Simulation summary

With r2SCAN, we obtain for tetragonal NbVGa2 (P4/mmm, tetragonal) an energy above hull of 73 meV/atom, a cohesive energy of 4.49 eV/atom, a states at Fermi level of 0.42 per eV per atom, an unenhanced Sommerfeld coefficient of 3.96 mJ/(mol K²) and a density of 7.73 g/cm³.
Calculations on tetragonal Ca2LaAl (P4mm, tetragonal) with r2SCAN yield an energy above hull of 99 meV/atom, a cohesive energy of 3.07 eV/atom, a states at Fermi level of 0.51 per eV per atom, an unenhanced Sommerfeld coefficient of 4.80 mJ/(mol K²) and a density of 2.95 g/cm³.
Calculations on BaCoSb2 (Cmcm) with r2SCAN+rVV10 yield an energy above hull of 110 meV/atom, a cohesive energy of 3.78 eV/atom, a states at Fermi level of 0.49 per eV per atom, an unenhanced Sommerfeld coefficient of 4.60 mJ/(mol K²), a density of 7.02 g/cm³ and a formation energy with spin-orbit coupling of -0.578 eV/atom.
With r2SCAN, we obtain for MnAu2 (Pnma) an energy above hull of 50 meV/atom, a cohesive energy of 3.61 eV/atom, a states at Fermi level of 0.36 per eV per atom, an unenhanced Sommerfeld coefficient of 2.52 mJ/(mol K²), a density of 14.77 g/cm³ and a formation energy with spin-orbit coupling of -0.264 eV/atom. In the lab, MnAu2 (body-centred tetragonal, I4/mmm) shows a density of 15.33 g/cm³ (powder, Debye-Scherrer X-ray diffraction).
With r2SCAN, we obtain for orthorhombic Sc5TiIn2 (Amm2, orthorhombic) an energy above hull of 17 meV/atom, a cohesive energy of 4.05 eV/atom, a states at Fermi level of 0.44 per eV per atom, an unenhanced Sommerfeld coefficient of 8.24 mJ/(mol K²) and a density of 4.66 g/cm³.
Calculations on trigonal HgVSbI6 (P312, trigonal) with r2SCAN+U+rVV10 yield an energy above hull of 112 meV/atom, a states at Fermi level of 0.41 per eV per atom, an unenhanced Sommerfeld coefficient of 8.82 mJ/(mol K²), a density of 5.55 g/cm³ and a formation energy with spin-orbit coupling of -0.356 eV/atom.
With r2SCAN, we obtain for Na2MnTiSe4 (P2/m) an energy above hull of 5 meV/atom, a cohesive energy of 3.76 eV/atom, a states at Fermi level of 0.17 per eV per atom, an unenhanced Sommerfeld coefficient of 3.20 mJ/(mol K²) and a density of 4.46 g/cm³.
With r2SCAN, we obtain for triclinic Li8Rh4O11 (P1, triclinic) an energy above hull of 51 meV/atom, a cohesive energy of 4.39 eV/atom, a states at Fermi level of 0.24 per eV per atom, an unenhanced Sommerfeld coefficient of 13.1 mJ/(mol K²) and a density of 5.07 g/cm³.
Calculations on monoclinic La6Bi3TeSe2 (C2/m, monoclinic) with r2SCAN+rVV10 yield an energy above hull of 32 meV/atom, a cohesive energy of 5.11 eV/atom, a states at Fermi level of 0.44 per eV per atom, an unenhanced Sommerfeld coefficient of 12.5 mJ/(mol K²), a density of 7.30 g/cm³ and a formation energy with spin-orbit coupling of -1.695 eV/atom.
Calculations on Np2Tc3Si4 (P21/c) with r2SCAN yield an energy above hull of 0.0 meV/atom, a cohesive energy of 5.78 eV/atom, a states at Fermi level of 0.55 per eV per atom, an unenhanced Sommerfeld coefficient of 11.61 mJ/(mol K²), a density of 9.65 g/cm³ and a formation energy with spin-orbit coupling of -0.643 eV/atom.
Calculations on tetragonal SrPdCuSb2 (P4/nmm, tetragonal) with r2SCAN yield an energy above hull of 31 meV/atom, a cohesive energy of 3.62 eV/atom, a states at Fermi level of 0.38 per eV per atom, an unenhanced Sommerfeld coefficient of 4.50 mJ/(mol K²), a density of 7.26 g/cm³ and a formation energy with spin-orbit coupling of -0.645 eV/atom.
With r2SCAN, we obtain for tetragonal PdAu5Sn8 (I-4, tetragonal) an energy above hull of 142 meV/atom, a cohesive energy of 3.41 eV/atom, a states at Fermi level of 0.38 per eV per atom, an unenhanced Sommerfeld coefficient of 12.5 mJ/(mol K²), a density of 10.53 g/cm³ and a formation energy with spin-orbit coupling of -0.027 eV/atom.
With r2SCAN, we obtain for Y5Co5Al (Cmcm) an energy above hull of 17 meV/atom, a cohesive energy of 4.52 eV/atom, a states at Fermi level of 0.70 per eV per atom, an unenhanced Sommerfeld coefficient of 18.0 mJ/(mol K²) and a density of 5.79 g/cm³.
With r2SCAN, we obtain for MnNiIr6 (P4/mmm) an energy above hull of 62 meV/atom, a cohesive energy of 6.41 eV/atom, a states at Fermi level of 0.87 per eV per atom, an unenhanced Sommerfeld coefficient of 16.32 mJ/(mol K²), a density of 19.19 g/cm³ and a formation energy with spin-orbit coupling of -0.089 eV/atom.
With r2SCAN, we obtain for Ba2Zn3Si (Fmmm) an energy above hull of 43 meV/atom, a cohesive energy of 2.51 eV/atom, a states at Fermi level of 0.40 per eV per atom, an unenhanced Sommerfeld coefficient of 5.58 mJ/(mol K²) and a density of 4.99 g/cm³.
Calculations on Eu4CmS5 (I4/mmm) with r2SCAN yield an energy above hull of 12 meV/atom, a cohesive energy of 5.11 eV/atom, a states at Fermi level of 0.25 per eV per atom, an unenhanced Sommerfeld coefficient of 0.71 ×10⁻⁴ k_B/K per atom, a density of 6.87 g/cm³ and a net moment of 20.88 μB per formula unit.